Simulation summary

NaSr2TcH6 in Fm-3m was studied in r²SCAN, where its volume of the unit cell (40 atoms) equals 481.2 Å³.

Cl3 Sb1 Sr3 in Pm-3m was studied in PET-OMat-S+D3(BJ) (machine-learned potential), where its volume of the unit cell (7 atoms) equals 243.3 Å³.

Within GGA-PBEsol, Ba2 Ga1 in I4/mcm is found to have a volume of the unit cell (Z = 4) of 491.1 Å³ and a volume per atom of 40.92 Å³.

Ag2TiSe3 in Imm2 was studied in MS2, where its volume of the unit cell (12 atoms) equals 306.5 Å³.